First-principles data

Boltzmann equation in r2SCAN predicts that PdAg2S [Cmcm] has a mean fractional phonon linewidth at T = 300 K from r²SCAN Boltzmann transport calculations of 11.62 %. Boltzmann equation in r2SCAN predicts that MgSi16O32 [P2/m] has a mean fractional phonon linewidth at T = 300 K from r²SCAN Boltzmann transport calculations of 8.44 %.